Rb₂DyAcSe₄ in P2/m / r2SCAN+rVV10 / m_h* (5° from a): 0.56 mₑ / m*_h,b: 0.90 mₑ / hole mass 5° off the ab-plane normal: 3.2 mₑ
LaI₂Br in Cmcm / r2SCAN+rVV10 / effective mass of holes in the c direction: 0.38 mₑ / hole eff. mass (a direction): 2.9 mₑ / m*_h,b: 3.2 mₑ